When Sr2Au6Al [Fm-3m] is calculated with r2SCAN meta-GGA, the energy above the ground-state hull is 20 meV/atom, the E_coh is 3.72 eV/atom, the total density of states (TDOS) at E_F is 0.29 per eV per atom, the unrenormalised electronic heat capacity coefficient is 6.12 mJ/(mol K²), the density ρ is 11.48 g/cm3 and the ΔE_f with SOC is -0.627 eV/atom.
When TiTa6Rh [Amm2] is calculated with r2SCAN meta-GGA, the energy above the ground-state hull is 36 meV/atom, the E_coh is 7.42 eV/atom, the total density of states (TDOS) at E_F is 0.88 per eV per atom, the unrenormalised electronic heat capacity coefficient is 16.56 mJ/(mol K²), the density ρ is 14.92 g/cm3 and the ΔE_f with SOC is -0.189 eV/atom.
We ran r2SCAN meta-GGA on Nb4GaAlC2 [P-6m2] and found that its energy above the ground-state hull is 4 meV/atom, its E_coh is 6.52 eV/atom, its total density of states (TDOS) at E_F is 0.42 per eV per atom, its unrenormalised electronic heat capacity coefficient is 7.84 mJ/(mol K²) and its density ρ is 7.05 g/cm3.
When TiTaMoRu [F-43m] is calculated with r2SCAN meta-GGA, the energy above the ground-state hull is 80 meV/atom, the E_coh is 6.58 eV/atom, the total density of states (TDOS) at E_F is 0.87 per eV per atom, the unrenormalised electronic heat capacity coefficient is 8.16 mJ/(mol K²), the density ρ is 11.37 g/cm3 and the ΔE_f with SOC is -0.441 eV/atom.
When LaYSn [I4/mmm] is calculated with r2SCAN meta-GGA, the energy above the ground-state hull is 0.0 meV/atom, the E_coh is 4.54 eV/atom, the total density of states (TDOS) at E_F is 0.54 per eV per atom, the unrenormalised electronic heat capacity coefficient is 3.84 mJ/(mol K²), the density ρ is 5.90 g/cm3 and the ΔE_f with SOC is -0.774 eV/atom.
We ran r2SCAN meta-GGA on Pd3Zn2Si [Cmmm] and found that its energy above the ground-state hull is 50 meV/atom, its E_coh is 3.84 eV/atom, its total density of states (TDOS) at E_F is 0.34 per eV per atom, its unrenormalised electronic heat capacity coefficient is 4.80 mJ/(mol K²) and its density ρ is 9.54 g/cm3.
When Y2Al2Ge3 [C2/m] is calculated with r2SCAN meta-GGA, the energy above the ground-state hull is 16 meV/atom, the E_coh is 4.49 eV/atom, the total density of states (TDOS) at E_F is 0.55 per eV per atom, the unrenormalised electronic heat capacity coefficient is 9.03 mJ/(mol K²) and the density ρ is 5.01 g/cm3.
When MgWFe4 [F-43m] is calculated with r2SCAN meta-GGA, the energy above the ground-state hull is 199 meV/atom, the E_coh is 4.52 eV/atom, the total density of states (TDOS) at E_F is 0.51 per eV per atom, the unrenormalised electronic heat capacity coefficient is 7.26 mJ/(mol K²), the density ρ is 9.15 g/cm3 and the ΔE_f with SOC is 0.204 eV/atom.
When VNi15Si4 [P4/mmm] is calculated with r2SCAN meta-GGA, the energy above the ground-state hull is 3 meV/atom, the E_coh is 5.05 eV/atom, the total density of states (TDOS) at E_F is 0.28 per eV per atom, the unrenormalised electronic heat capacity coefficient is 13.0 mJ/(mol K²) and the density ρ is 8.26 g/cm3.
When CoSi2 (Fm-3m) is measured, the cohesive energy is 341.1 kcal/mol (latent heat of sublimation), the Sommerfeld coefficient is 3.69 mJ/(mol K²) (low-temperature specific heat) and the density is 4.95 g/cm³ (cubic). We ran r2SCAN meta-GGA on fluorite-type CoSi2 [Fm-3m] and found that its energy above the ground-state hull is 0.0 meV/atom, its E_coh is 5.09 eV/atom, its total density of states (TDOS) at E_F is 0.32 per eV per atom, its unrenormalised electronic heat capacity coefficient is 2.25 mJ/(mol K²) and its density ρ is 5.09 g/cm3.
We ran r2SCAN meta-GGA on Zr2Rh2Au [P4/mbm] and found that its energy above the ground-state hull is 40 meV/atom, its E_coh is 5.91 eV/atom, its total density of states (TDOS) at E_F is 0.66 per eV per atom, its unrenormalised electronic heat capacity coefficient is 7.80 mJ/(mol K²), its density ρ is 10.84 g/cm3 and its ΔE_f with SOC is -0.775 eV/atom.
When YMg4Rh [Pmma] is calculated with r2SCAN meta-GGA, the energy above the ground-state hull is 32 meV/atom, the E_coh is 3.04 eV/atom, the total density of states (TDOS) at E_F is 0.59 per eV per atom, the unrenormalised electronic heat capacity coefficient is 8.40 mJ/(mol K²) and the density ρ is 3.63 g/cm3.
When Ti3Ga4 [I4/mmm] is calculated with r2SCAN meta-GGA, the energy above the ground-state hull is 51 meV/atom, the E_coh is 4.09 eV/atom, the total density of states (TDOS) at E_F is 0.70 per eV per atom, the unrenormalised electronic heat capacity coefficient is 11.48 mJ/(mol K²) and the density ρ is 6.27 g/cm3.
We ran r2SCAN meta-GGA on Sr5InGa4 [P4/mmm] and found that its energy above the ground-state hull is 92 meV/atom, its E_coh is 2.69 eV/atom, its total density of states (TDOS) at E_F is 0.22 per eV per atom, its unrenormalised electronic heat capacity coefficient is 5.3 mJ/(mol K²) and its density ρ is 4.56 g/cm3.
We ran r2SCAN meta-GGA on Pt6BBi2 [C2/m] and found that its energy above the ground-state hull is 130 meV/atom, its E_coh is 5.08 eV/atom, its total density of states (TDOS) at E_F is 0.42 per eV per atom, its unrenormalised electronic heat capacity coefficient is 8.82 mJ/(mol K²), its density ρ is 17.31 g/cm3 and its ΔE_f with SOC is 0.004 eV/atom.
When Mg8RhCu2 [C2/m] is calculated with r2SCAN meta-GGA, the energy above the ground-state hull is 67 meV/atom, the E_coh is 2.57 eV/atom, the total density of states (TDOS) at E_F is 0.34 per eV per atom, the unrenormalised electronic heat capacity coefficient is 8.8 mJ/(mol K²) and the density ρ is 3.52 g/cm3.
When MnNiRhIn [F-43m] is calculated with r2SCAN meta-GGA, the energy above the ground-state hull is 40 meV/atom, the E_coh is 4.30 eV/atom, the total density of states (TDOS) at E_F is 0.27 per eV per atom, the unrenormalised electronic heat capacity coefficient is 2.52 mJ/(mol K²) and the density ρ is 9.41 g/cm3.
When TlPb2NpO8 [Cmmm] is calculated with r2SCAN meta-GGA, the energy above the ground-state hull is 72 meV/atom, the E_coh is 4.49 eV/atom, the total density of states (TDOS) at E_F is 0.16 per eV per atom, the unrenormalised electronic heat capacity coefficient is 4.4 mJ/(mol K²), the density ρ is 9.23 g/cm3 and the ΔE_f with SOC is -1.556 eV/atom.
We ran r2SCAN meta-GGA on Ag2ZnGa3 [C2/m] and found that its energy above the ground-state hull is 78 meV/atom, its E_coh is 2.57 eV/atom, its total density of states (TDOS) at E_F is 0.29 per eV per atom, its unrenormalised electronic heat capacity coefficient is 4.02 mJ/(mol K²) and its density ρ is 8.11 g/cm3.
When ScNiAlN [P4/nmm] is calculated with r2SCAN meta-GGA, the energy above the ground-state hull is 380 meV/atom, the E_coh is 5.31 eV/atom, the total density of states (TDOS) at E_F is 0.35 per eV per atom, the unrenormalised electronic heat capacity coefficient is 3.28 mJ/(mol K²) and the density ρ is 4.69 g/cm3.
We ran r2SCAN meta-GGA on SrPt2Sn4 [Pnma] and found that its energy above the ground-state hull is 24 meV/atom, its E_coh is 4.37 eV/atom, its total density of states (TDOS) at E_F is 0.46 per eV per atom, its unrenormalised electronic heat capacity coefficient is 7.49 mJ/(mol K²), its density ρ is 9.86 g/cm3 and its ΔE_f with SOC is -0.606 eV/atom.
We ran r2SCAN meta-GGA on HfTiRu2 [P4/mmm] and found that its energy above the ground-state hull is 30 meV/atom, its E_coh is 6.73 eV/atom, its total density of states (TDOS) at E_F is 0.19 per eV per atom, its unrenormalised electronic heat capacity coefficient is 1.80 mJ/(mol K²), its density ρ is 11.37 g/cm3 and its ΔE_f with SOC is -0.826 eV/atom.
Experimentally, PrAs (NaCl type, Fm-3m) has a density of 6.606 g/cm³. We ran r2SCAN+rVV10 on PrAs (praseodymium arsenide) [P4/mmm] and found that its energy above the ground-state hull is 484 meV/atom, its total density of states (TDOS) at E_F is 0.27 per eV per atom, its unrenormalised electronic heat capacity coefficient is 1.26 mJ/(mol K²) and its density ρ is 7.25 g/cm3.
We ran r2SCAN meta-GGA on Mn4AuC2As [P-6m2] and found that its energy above the ground-state hull is 201 meV/atom, its E_coh is 4.37 eV/atom, its total density of states (TDOS) at E_F is 0.13 per eV per atom, its unrenormalised electronic heat capacity coefficient is 2.56 mJ/(mol K²), its density ρ is 9.06 g/cm3 and its ΔE_f with SOC is -0.072 eV/atom.